InGaSSe (space group Cm); r²SCAN+D3(BJ); m_e*: 0.28 mₑ
Fr2RbNbF6 (space group Fm-3m); r2SCAN; m_e*: 11.00 mₑ